Q: What does HSE06 hybrid DFT give for the (001) surface of La2ZnTiO6 (P21/c) (ending in half a plane of La2O2 over 2 O, ZnTi, 2 O, La2O2 and 2 O, from the bulk band edges)?
A: The valence band maximum below the vacuum level is 4.7 eV.

Task: estimate the HSE06 hybrid DFT result for the lithium palladium indium fluoride LiPdInF6 (No. 102).
Answer: calculated E_gap 4.2 eV

Q: What does r2SCAN meta-GGA give for intermetallic Cu6Au2Zn (No. 12)?
A: The formation energy is 0.0 eV/atom.

Q: What does r²SCAN+rVV10 with HSE06 band edges give for Co2MnSn(110) on top of Zn2SnO4(010) [spinel (110)] (remark: this method failed a lab check: a barrier's change between two metals on one substrate)?
A: The n-type Schottky barrier height is 0.37 eV and the p-type Schottky barrier height is 2.44 eV.